Calculated properties

Within r²SCAN, alpha-samarium metaborate (at 600 K) is found to have a median phonon mean free path for heat conduction of 1.9 nm, a median phonon group velocity (heat-carrying modes) of 3.4 km s⁻¹ and a κ-weighted median phonon relaxation time of 0.72 ps.
Within r²SCAN, hexagonal molybdenum dinitride (MoN2) (P6_3/mmc) (at 300 K) is found to have a median phonon mean free path for heat conduction of 210 nm, a median phonon group velocity (heat-carrying modes) of 5.3 km s⁻¹ and a κ-weighted median phonon relaxation time of 40 ps.
orthorhombic samarium fluoride (SmF3) (Pnma) (at 300 K) was studied in r²SCAN, where its median phonon mean free path for heat conduction equals 21 nm, its median phonon group velocity (heat-carrying modes) equals 2.7 km s⁻¹ and its κ-weighted median phonon relaxation time equals 7.0 ps.
Ge8Se7S (P-1) (at 600 K) was studied in r²SCAN+rVV10, where its median phonon mean free path for heat conduction equals 16 nm, its median phonon group velocity (heat-carrying modes) equals 1.7 km s⁻¹ and its κ-weighted median phonon relaxation time equals 8.8 ps.
orthorhombic lithium cuprate (Li2CuO2) (Immm) (at 300 K) was studied in r²SCAN, where its median phonon mean free path for heat conduction equals 41 nm, its median phonon group velocity (heat-carrying modes) equals 3.8 km s⁻¹ and its κ-weighted median phonon relaxation time equals 9.6 ps.
cubic Co4SnSe8 (F-43m) (at 600 K) was studied in r²SCAN, where its median phonon mean free path for heat conduction equals 39 nm, its median phonon group velocity (heat-carrying modes) equals 2.3 km s⁻¹ and its κ-weighted median phonon relaxation time equals 16 ps.
catamarcaite (Cu6GeWS8) (at 300 K) was studied in r²SCAN, where its median phonon mean free path for heat conduction equals 160 nm, its median phonon group velocity (heat-carrying modes) equals 2.2 km s⁻¹ and its κ-weighted median phonon relaxation time equals 70 ps.
Within r²SCAN, Sm3RuO7 (Amm2) (at 300 K) is found to have a median phonon mean free path for heat conduction of 22 nm, a median phonon group velocity (heat-carrying modes) of 2.8 km s⁻¹ and a κ-weighted median phonon relaxation time of 7.5 ps.
monoclinic Ca3RuO6 (P2_1/c) (at 600 K) was studied in r²SCAN, where its median phonon mean free path for heat conduction equals 9.0 nm, its median phonon group velocity (heat-carrying modes) equals 3.3 km s⁻¹ and its κ-weighted median phonon relaxation time equals 1.9 ps.
Within r²SCAN+U, tetragonal spinel magnesium manganite (at 600 K) is found to have a median phonon mean free path for heat conduction of 42 nm, a median phonon group velocity (heat-carrying modes) of 3.8 km s⁻¹ and a κ-weighted median phonon relaxation time of 8.1 ps.
Within r²SCAN+U, rhombohedral FeF3 (R-3c) (at 600 K) is found to have a median phonon mean free path for heat conduction of 4.1 nm, a median phonon group velocity (heat-carrying modes) of 3.0 km s⁻¹ and a κ-weighted median phonon relaxation time of 1.5 ps.
monoclinic neodymium phosphate (NdPO4) (P2_1/c) (at 300 K) was studied in r²SCAN, where its median phonon mean free path for heat conduction equals 24 nm, its median phonon group velocity (heat-carrying modes) equals 2.8 km s⁻¹ and its κ-weighted median phonon relaxation time equals 7.1 ps.
cubic antiperovskite Sr3BiN (at 600 K) was studied in r²SCAN+rVV10, where its median phonon mean free path for heat conduction equals 2.8 nm, its median phonon group velocity (heat-carrying modes) equals 1.9 km s⁻¹ and its κ-weighted median phonon relaxation time equals 1.8 ps.
rhombohedral KGdS2 (R-3m) (at 600 K) was studied in r²SCAN+rVV10, where its median phonon mean free path for heat conduction equals 11 nm, its median phonon group velocity (heat-carrying modes) equals 2.3 km s⁻¹ and its κ-weighted median phonon relaxation time equals 5.2 ps.
Within r²SCAN+U, tetragonal BiNiSbO6 (P4_2nm) (at 600 K) is found to have a median phonon mean free path for heat conduction of 32 nm, a median phonon group velocity (heat-carrying modes) of 3.1 km s⁻¹ and a κ-weighted median phonon relaxation time of 9.1 ps.
Within r²SCAN+U, rhombohedral FeRhF6 (R-3) (at 600 K) is found to have a median phonon mean free path for heat conduction of 15 nm, a median phonon group velocity (heat-carrying modes) of 3.5 km s⁻¹ and a κ-weighted median phonon relaxation time of 4.0 ps.
Within r²SCAN+rVV10, RbTbSe2 (R-3m) (at 300 K) is found to have a median phonon mean free path for heat conduction of 18 nm, a median phonon group velocity (heat-carrying modes) of 1.7 km s⁻¹ and a κ-weighted median phonon relaxation time of 10 ps.
monoclinic LaY3S6 (P2_1/m) (at 600 K) was studied in r²SCAN, where its median phonon mean free path for heat conduction equals 17 nm, its median phonon group velocity (heat-carrying modes) equals 2.6 km s⁻¹ and its κ-weighted median phonon relaxation time equals 6.2 ps.
stannite Cu2CdSnS4 (I-42m) (at 300 K) was studied in r²SCAN, where its median phonon mean free path for heat conduction equals 130 nm, its median phonon group velocity (heat-carrying modes) equals 2.2 km s⁻¹ and its κ-weighted median phonon relaxation time equals 55 ps.
fluoborite (Mg3(BO3)F3) (at 600 K) was studied in r²SCAN, where its median phonon mean free path for heat conduction equals 9.3 nm, its median phonon group velocity (heat-carrying modes) equals 3.9 km s⁻¹ and its κ-weighted median phonon relaxation time equals 2.4 ps.
monoclinic SrLaZnRuO6 (Pc) (at 300 K) was studied in r²SCAN, where its median phonon mean free path for heat conduction equals 33 nm, its median phonon group velocity (heat-carrying modes) equals 2.9 km s⁻¹ and its κ-weighted median phonon relaxation time equals 9.7 ps.
PdAs2O6 (P-31m) (at 600 K) was studied in r²SCAN, where its median phonon mean free path for heat conduction equals 32 nm, its median phonon group velocity (heat-carrying modes) equals 3.6 km s⁻¹ and its κ-weighted median phonon relaxation time equals 8.3 ps.
Within r²SCAN, zinc-blende beryllium oxide (at 600 K) is found to have a median phonon mean free path for heat conduction of 34 nm, a median phonon group velocity (heat-carrying modes) of 6.9 km s⁻¹ and a κ-weighted median phonon relaxation time of 4.6 ps.
tetragonal BaYCuFeO5 (P4mm) (at 300 K) was studied in r²SCAN+U, where its median phonon mean free path for heat conduction equals 17 nm, its median phonon group velocity (heat-carrying modes) equals 2.9 km s⁻¹ and its κ-weighted median phonon relaxation time equals 7.1 ps.
LaBiO3 (R-3) (at 300 K) was studied in r²SCAN, where its median phonon mean free path for heat conduction equals 10 nm, its median phonon group velocity (heat-carrying modes) equals 1.9 km s⁻¹ and its κ-weighted median phonon relaxation time equals 4.6 ps.
Within r²SCAN, cubic AlCr4S8 (F-43m) (at 600 K) is found to have a median phonon mean free path for heat conduction of 18 nm, a median phonon group velocity (heat-carrying modes) of 2.9 km s⁻¹ and a κ-weighted median phonon relaxation time of 5.6 ps.
triclinic FeSc2SnO6 (P1) (at 600 K) was studied in r²SCAN+U, where its median phonon mean free path for heat conduction equals 22 nm, its median phonon group velocity (heat-carrying modes) equals 3.4 km s⁻¹ and its κ-weighted median phonon relaxation time equals 5.2 ps.
monoclinic Ni3Sn4 (C2/m) (at 300 K) was studied in r²SCAN, where its median phonon mean free path for heat conduction equals 26 nm, its median phonon group velocity (heat-carrying modes) equals 2.3 km s⁻¹ and its κ-weighted median phonon relaxation time equals 10 ps.
Within r²SCAN, rhombohedral Mg3IrO6 (R-3) (at 600 K) is found to have a median phonon mean free path for heat conduction of 17 nm, a median phonon group velocity (heat-carrying modes) of 3.3 km s⁻¹ and a κ-weighted median phonon relaxation time of 4.7 ps.
Within r²SCAN, trigonal SrSnIrO6 (P-31c) (at 600 K) is found to have a median phonon mean free path for heat conduction of 14 nm, a median phonon group velocity (heat-carrying modes) of 2.4 km s⁻¹ and a κ-weighted median phonon relaxation time of 5.7 ps.
Within r²SCAN, hexagonal niobium monosulfide (NbS) (P-6m2) (at 600 K) is found to have a median phonon mean free path for heat conduction of 31 nm, a median phonon group velocity (heat-carrying modes) of 3.3 km s⁻¹ and a κ-weighted median phonon relaxation time of 9.2 ps.
Cs2Nb3O5Cl7 (C2/c) (at 300 K) was studied in r²SCAN+rVV10, where its median phonon mean free path for heat conduction equals 1.6 nm, its median phonon group velocity (heat-carrying modes) equals 2.2 km s⁻¹ and its κ-weighted median phonon relaxation time equals 0.74 ps.